DFT results

With GGA-PBEsol, we obtain for SrCaF4 (R-3m) a unit-cell volume (hexagonal axes) of 263.6 Å³, a number of formula units Z of 3 and a volume per atom of 14.65 Å³. With GGA-PBEsol, we obtain for orthorhombic intermetallic V$_{3}$Ru (Cmcm) a volume of the conventional unit cell of 207.9 Å³ and a number of atoms in the cell of 16.